ZrMoTi2O8 (C222) | DFT (PBE) | unit cell volume 306.5 Å³ | number of atoms in the cell 24 | volume per atom 12.77 Å³
Ti₃AlNdPb₃O₁₂ (Cm) | DFT (r2SCAN) | conventional cell volume (Z = 2) 512.8 Å³
barium thorium titanium oxide (Ba₄ThTi₃O₁₂) (R3m) | DFT (PBEsol) | cell volume (hexagonal axes) 856.8 Å³ | number of atoms in the cell 60
niobium metal (Nb) | GFN1-xTB (tight binding) | cell volume (2 atoms) 38.16 Å³